HSE06 predicts that SrMnCoP2 [I-4m2] has a cell volume of 161.9 Å³ and a number of formula units Z of 2.
PBE+U gives Cs2FeCoF6 [P-3m1] a cell volume V (10 atoms) of 191.7 Å³ and a volume per atom of 19.17 Å³.
rVV10 gives AtF3 [Cmcm] a unit cell volume of 284.2 Å³, a number of atoms in the cell of 16 and a volume per atom of 17.76 Å³.
vdW-DF-C09 gives Ba2BiSbO6 [R-3] a conventional cell volume (hexagonal axes) of 477.0 Å³ and a number of atoms in the cell of 30.
PBEsol gives PbSiH8 [Amm2] a unit cell volume of 184.8 Å³ and a number of atoms in the cell of 20.
PBEsol gives RuCu3Al6 [P3m1] a volume of the unit cell of 147.7 Å³, a number of atoms in the cell of 10 and a volume per atom of 14.77 Å³.
PBEsol gives Mg2Bi3As [C2] a unit cell volume of 353.7 Å³, a number of formula units Z of 2 and a volume per atom of 29.47 Å³.
r2SCAN predicts that Hf15ReO32 [P1] has a cell volume V (48 atoms) of 536.6 Å³ and a volume per atom of 11.18 Å³.
r²SCAN+rVV10 predicts that TiV2Te6 [P-1] has a cell volume V (Z = 2) of 487.6 Å³.
r2SCAN gives ZrMoSi2 [Pmm2] a unit-cell volume of 65.88 Å³, a number of formula units Z of 1 and a volume per atom of 16.47 Å³.
SevenNet-l3i5 (machine-learned potential) predicts that antarcticite (CaH12O6Cl2) has a unit cell volume of 217.9 Å³ and a number of formula units Z of 1.
LDA gives SrMgAuGa [R3m] a cell volume (hexagonal axes) of 282.7 Å³ and a number of atoms in the cell of 12.
PBE gives Sb2S2Te [I41md] (remark: doubtful: it relaxed to a cell whose proportions differ from the given one's by over 8%) a cell volume V (Z = 4) of 749.4 Å³.
MACE-MPA-0 (machine-learned potential) gives V3MoNi8 [C2/m] a unit-cell volume of 282.0 Å³ and a number of atoms in the cell of 24.
PBEsol gives La4Se3S3 [Pmc21] a unit cell volume (20 atoms) of 512.4 Å³.
rev-vdW-DF2 gives V2TiS4Se2 [P3m1] a cell volume V of 171.2 Å³ and a number of formula units Z of 1.
r2SCAN gives BaSn2 [Imma] a volume of the conventional unit cell (12 atoms) of 410.2 Å³.
rev-vdW-DF2 gives FeTaTe4 [P2/m] a unit-cell volume (Z = 1) of 154.1 Å³.
r2SCAN predicts that CeHfGe2O8 [I-4m2] has a cell volume (Z = 2) of 301.0 Å³.
SevenNet-0 (machine-learned potential) predicts that RuIrCuAl3 [P2/m] has a cell volume V (6 atoms) of 98.76 Å³ and a volume per atom of 16.46 Å³.
SevenNet-l3i5 (machine-learned potential) predicts that lithium thiogallate [Cm] has a unit cell volume of 146.8 Å³, a number of formula units Z of 2 and a volume per atom of 18.35 Å³.
r²SCAN+rVV10 predicts that LaCoC2 [Cc] has a unit cell volume (16 atoms) of 214.1 Å³.
PBEsol predicts that NiCu5Sn2 [Amm2] has a unit cell volume (16 atoms) of 216.5 Å³.
r2SCAN gives Sr2TlInBr5Cl [P1] a unit-cell volume of 382.4 Å³, a number of atoms in the cell of 10 and a volume per atom of 38.24 Å³.
PBEsol gives molybdenum monocarbide [Immm] a volume of the conventional unit cell of 165.0 Å³ and a number of formula units Z of 8.
BLYP gives NbW [Cmmm] a unit cell volume (4 atoms) of 70.26 Å³.
r2SCAN gives WMoN2 [P3m1] a volume of the conventional unit cell (8 atoms) of 80.90 Å³.
r2SCAN gives K2BaCr2O8 [R-3m] a cell volume (hexagonal axes, Z = 3) of 605.3 Å³.
r²SCAN+SOC gives HfTa3Sb4 [R3] a unit cell volume (hexagonal axes, Z = 3) of 488.1 Å³ and a volume per atom of 20.34 Å³.
r2SCAN predicts that Zr2Nb2In [I4/mmm] has a unit-cell volume of 206.9 Å³ and a number of formula units Z of 2.
PBEsol gives SrZn2 [I41/amd] a cell volume of 293.9 Å³ and a number of atoms in the cell of 12.
SOGGA predicts that Ga5AsSb4 [Cm] has a cell volume V of 539.3 Å³, a number of formula units Z of 2 and a volume per atom of 26.97 Å³.